Simulation summary

* HfSnO3 (space group R-3), at 300 K: r2SCAN+rVV10 third- to second-order force ratio F$_{3}$/F$_{2}$ in percent at classical thermal displacements 16, % of heat-carrying phonon scattering from 4ph processes 5, percentage of κ$_{lat}$ carried by phonon coherences 1
* Mg$_{2}$RuH$_{6}$ (space group Fm$\bar{3}$m), -2% uniaxial deformation along [111]: DFT (r2SCAN) cell volume per atom 7.9 Å3/atom
* Ba$_{6}$OSe$_{3}$S$_{2}$ (space group C2/m): r2SCAN+rVV10 V$_{zz}$(O) -1.15 ×10²¹ V/m², oxygen electric field gradient (EFG) asymmetry parameter 0.79, O NQCC (absolute value) 0.713 MHz, max. NQR freq. (O) 0.195 MHz, V$_{zz}$(S) -0.64 ×10²¹ V/m², sulfur electric field gradient (EFG) asymmetry parameter 0.48
* Zr2Pd on GaN(0001): DFT (r2SCAN) specific interfacial energy -0.44 J/m^2
* MnCo2Al3 (space group P4/mmm): hybrid DFT (HSE06) (remark: doubtful) cell volume per atom 12.4 Å3/atom
* AgUBr$_{5}$ (space group C2/c): r2SCAN+rVV10 theoretical lowest direct bandgap 1.12 eV, theoretical E$_{gap}$ with SO coupling 0.93 eV
* RuRhZnSb (space group F$\bar{4}$3m): DFT (r2SCAN) σ$_{abs}$/V for a small spherical nanoparticle in water at λ = 400–700 nm 15 μm²/μm³, σ$_{abs}$/V for a small spherical nanoparticle in water at λ = 700–1350 nm 5.7 μm²/μm³
* CoNiGa$_{3}$ (space group P2/m): DFT (r2SCAN) Co local moment 0.26 μ_B
* Mn$_{2}$FeWO$_{6}$ (space group P1), (001) facet, top layer Mn, then 3 O, from the bulk band edges: r2SCAN+U conduction band minimum below the vacuum level 4.17 eV
* Sr3RhSb3 (space group C2/m): r2SCAN+rVV10 V$_{zz}$(Rh) 3.03 ×10²¹ V/m², rhodium electric field gradient (EFG) asymmetry parameter 0.62
* ZnNi$_{2}$ZrO$_{5}$ (space group P2$_{1}$/c): r2SCAN+U enthalpy of formation -2.14 eV/atom
* Rh4Pt4Sb (space group I4/mmm): DFT (r2SCAN) plasma energy 5.65 eV, rms electron group velocity at E$_{F}$ 4.33 ×10⁵ m/s, resistivity–mean free path product (ρλ) 7.07 ×10⁻¹⁶ Ω m², ω$_{p}$,min 5.49 eV, largest principal plasma frequency 5.94 eV, best-axis ρλ 6.68 ×10⁻¹⁶ Ω m²